Computed values

triclinic CaGe2O5 by r²SCAN -> E_form -2.28 eV/atom
V2HfBaO8 (space group No. 164) by r2SCAN shifted to the HSE06 gap -> absorption threshold for vertical transitions at α = 1 μm⁻¹ 4.93 eV, calculated absorption edge offset above Eg 0.24 eV, absorption threshold for vertical transitions at α = 10 μm⁻¹ 5.03 eV, absorption coefficient at 589 nm from direct transitions 0.00 per μm, ideal solar conversion efficiency of a 0.5 micron thick PV cell without phonon-assisted absorption 0.0 %
Ni5Ga (space group Cmmm) by r²SCAN -> ⟨V_Bader⟩(Ni) 10.9 Å³, ⟨V_Bader⟩(Ga) 10.9 Å³
Pbca HfO2(001) on Pcca BiGaO3(100), fit 2 by r2SCAN+rVV10 -> separation work 2.25 J/m2, shortest interfacial contact distance 2.06 angstrom, interface dipole (ID) 2.17 eV
AuF2 (gold difluoride) (space group No. 64) by r2SCAN+rVV10 -> shear modulus μ 14.7 GPa, elastic modulus 40.3 GPa, ν 0.37, volumetric mass density 8.77 g/cm³, bulk modulus B 45.3 GPa, AU 2.0
CuNi2P2O8 (space group No. 14), (010) facet, terminated by O (out of PO2) over PO (out of PO2), Ni, O, O, Cu, O, O, Ni and PO2, from the bulk band edges by r2SCAN+U -> conduction band minimum below the vacuum level 7.73 eV
Ga2GeTe (space group No. 122) by HSE06 -> HSE06 hole complexity factor 0.9, HSE06 hole effective mass along the lightest direction 0.31 m_0, largest eigenvalue of the HSE06 hole effective mass tensor 0.36 m_0, minimum same-k energy spacing between the topmost valence band and the next near the valence band maximum in HSE06 0.06 eV, assured Nv*K* for holes (HSE06) 0.9, assured m*_DOS,h (HSE06) 0.30 m_0
Mg3Eu2H10 (space group No. 12) by r2SCAN shifted to the HSE06 gap -> calculated absorption edge offset above Eg 0.18 eV, absorption threshold for vertical transitions at α = 10 μm⁻¹ 2.74 eV, absorption coefficient at 589 nm from direct transitions 0.00 per μm, ideal solar conversion efficiency of a 0.5 micron thick PV cell without phonon-assisted absorption 14.6 %
ZnNi2Fe (space group No. 47) by r²SCAN -> Fe 3d partial density of states at the Fermi level per eV per Fe atom 0.67, Ni 3d partial density of states at the Fermi level per eV per Ni atom 0.44, Zn 3d partial density of states at the Fermi level per eV per Zn atom 0.013
a-Ga2O3-SiO2-WO3-ZnO (molar ratio 19:33.3:23.8:23.8) by r2SCAN+rVV10 (remark: a learned potential made the glass; this method failed its lab check; its conductivities tend to be low) -> thermal conductivity (Allen-Feldman, 100 K) 0.348 W/m-K, thermal conductivity (Allen-Feldman, 150 K) 0.444 W/m-K, thermal conductivity (Allen-Feldman, 200 K) 0.505 W/m-K, thermal conductivity (Allen-Feldman, 250 K) 0.547 W/m-K, thermal conductivity (Allen-Feldman, 400 K) 0.620 W/m-K, thermal conductivity (Allen-Feldman, 500 K) 0.645 W/m-K
AgPS (space group No. 62), biaxially strained by +2.4% in the (001) plane by r²SCAN -> lowest zone-center optical phonon frequency (negative if imaginary) 20.46 cm^-1
KLu2FeSe6 (space group R-3) by HISS (remark: doubtful) -> volume 29.9 Å³ per atom